With HSE06, we obtain for orthorhombic V2O5 (space group Pnma) a volume of the conventional unit cell of 428.4 Å³ and a number of atoms in the cell of 28.